- Mg5 Ni6 Si1 [Immm]: r2SCAN meta-GGA unit-cell volume 315.8 Å³, number of formula units Z 2